Sr2CaMgSi2 [Pccm] was studied in HSE, where its theoretical least direct gap equals 0.88 eV.